Calculated properties

Formula  Space group  System  Method  Result
Y₆As₃TeSe₂  C2/m, monoclinic  -  r²SCAN+rVV10  mean Bader basin volume (Y) 16.0 Å³; mean Bader basin volume (As) 33.2 Å³; mean Bader basin volume (Te) 38.2 Å³; mean Bader basin volume (Se) 33.2 Å³
BaTh₂W₆Si₆C₃  Cmmm, orthorhombic  -  r2SCAN  net magnetic moment 0.0 μB/atom
Dy₄Zr₃O₁₂  P1̄, triclinic  -  r2SCAN  electron density of states mass 2.1 m_e; effective density of conduction states at 300 K 7.7e+19 per cm³; distance to the next conduction band 0.37 eV; hole mass 3.7 m_e; hole density of states mass 6.6 m_e; effective density of valence states at 300 K 4.2e+20 per cm³
meyerhofferite (CaB₃O₃(OH)₅·H₂O)  -  (010) face, terminated by H over O₂H  r²SCAN+rVV10  theoretical gap at face 5.94 eV